HSE06 predicts that HfU3N4 (Pm-3m, No. 221) (remark: doubtful) has a cell volume V of 108.8 Å³ and a number of formula units Z of 1.
LDA gives PtGe (P213) a unit cell volume of 125.7 Å³ and a number of atoms in the cell of 8.
r2SCAN predicts that SrSb2 (P21/m) has a unit cell volume of 195.1 Å³ and a number of atoms in the cell of 6.
OFR2 gives In2AgAu3Sn3 (P3m1, No. 156) a unit cell volume (9 atoms) of 207.9 Å³.
r2SCAN+U+rVV10 predicts that MgCoWCl7 (C2/m, No. 12) has a conventional cell volume (40 atoms) of 906.0 Å³.
r2SCAN gives CdAl3N (Pm-3m, No. 221) a conventional cell volume of 69.93 Å³ and a number of formula units Z of 1.
PBEsol predicts that LiMnPO4 (I-4, No. 82) has a unit cell volume of 173.7 Å³ and a number of formula units Z of 2.
PBEsol gives GaAl3O6 (R-3, No. 148) a cell volume V (hexagonal axes) of 280.1 Å³ and a number of formula units Z of 3.
r2SCAN gives Y2Al2Ge (Cmcm, No. 63) a volume of the unit cell of 448.4 Å³ and a number of formula units Z of 4.
LDA predicts that hexagonal CsMgCl3 (P63/mmc, No. 194) has a unit cell volume (10 atoms) of 253.2 Å³.
PET-MAD-S 1.6 (machine-learned potential) gives Ti2MoAl (Ama2, No. 40) a conventional cell volume (16 atoms) of 254.5 Å³ and a volume per atom of 15.91 Å³.
r2SCAN+rVV10 gives Cu(BF4)2 (C2/m, No. 12) a volume of the conventional unit cell (Z = 2) of 247.1 Å³.
r2SCAN+U gives Sr2Ni3O8 (C2/m) a cell volume V of 312.5 Å³, a number of atoms in the cell of 26 and a volume per atom of 12.02 Å³.
PBEsol predicts that Hf3IrAu2Al3 (P-62m, No. 189) has a unit cell volume (9 atoms) of 157.1 Å³.
MACE-MPA-0 (machine-learned potential) predicts that MnW3Co2Ni2 (Fmm2) has a cell volume of 407.5 Å³ and a number of formula units Z of 4.
LDA gives PbMgSe2 (R-3m) a unit-cell volume (hexagonal axes, Z = 3) of 284.9 Å³.
r2SCAN+rVV10 predicts that Cs2SrCdBiAs (P4/nmm, No. 129) has a unit cell volume of 470.9 Å³, a number of atoms in the cell of 12 and a volume per atom of 39.24 Å³.
LDA gives SbSeO (I4/mmm, No. 139) a unit-cell volume (12 atoms) of 226.9 Å³ and a volume per atom of 18.91 Å³.
r2SCAN predicts that WC-type NbN has a unit cell volume (2 atoms) of 21.72 Å³.
r2SCAN+rVV10 gives LaMoF7 (Pmmn, No. 59) a volume of the unit cell (Z = 2) of 241.6 Å³.
r2SCAN gives Ca2MgCu3 (R-3m, No. 166) a volume of the unit cell (hexagonal axes, Z = 3) of 348.1 Å³.
r2SCAN gives CuAu-ordered In0.5Ga0.5Sb a unit cell volume of 128.1 Å³ and a number of atoms in the cell of 4.
r2SCAN predicts that Ca5Nb3O12 (P21/c, No. 14) has a cell volume V (40 atoms) of 508.4 Å³.
r2SCAN gives TiW3C4 (R-3m, No. 166) a volume of the unit cell (hexagonal axes) of 246.7 Å³, a number of atoms in the cell of 24 and a volume per atom of 10.28 Å³.